DFT results

formula  symmetry  functional  result
AgAu6  R-3  r2SCAN  E above hull 30 meV atom⁻¹; E_coh per atom 3.35 eV/atom; electronic density of states at the Fermi level N(E_F) 0.27 per eV per atom; unrenormalized Sommerfeld coefficient γ_0 4.41 mJ/(mol K²); ρ 17.39 g/cm^3; spin-orbit-corrected formation energy per atom -0.004 eV/atom
CuV6O15  P1  r²SCAN+U, quasi-harmonic to first order, at constant pressure, with the electrons' part, if any  heat capacity at constant pressure at room temperature (r2SCAN+U) 405 J/(mol K)
Nb2Fe  I4/mmm  PBEsol+DMFT  electronic specific heat coefficient 16.242 mJ/(mol K²)
Y6GeP2S3  C2/m  r2SCAN  E above hull 11 meV atom⁻¹; E_coh per atom 5.69 eV/atom; electronic density of states at the Fermi level N(E_F) 0.25 per eV per atom; unrenormalized Sommerfeld coefficient γ_0 7.1 mJ/(mol K²); ρ 4.68 g/cm^3
Heusler Co2ZrAl  -  r²SCAN, quasi-harmonic to first order, at constant pressure, with the electrons' part, if any  heat capacity at constant pressure at room temperature (r2SCAN) 92.4 J/(mol K)
SrCu3O4  Cmmm  PBEsol+DMFT  electronic specific heat coefficient 25.440 mJ/(mol K²)
Zr2Zn  I4/mmm  r2SCAN  lattice vibrational entropy at 50 K 13.5 J/(mol K); lattice vibrational entropy at 100 K 42.0 J/(mol K); lattice vibrational entropy at 200 K 85.2 J/(mol K); lattice vibrational entropy at 298 K 113.4 J/(mol K); lattice vibrational entropy at 600 K 164.7 J/(mol K); lattice vibrational entropy at 1000 K 202.5 J/(mol K)
Co5RuNi6Cu3  P31m  PBEsol+DMFT  electronic specific heat coefficient 131.52 mJ/(mol K²)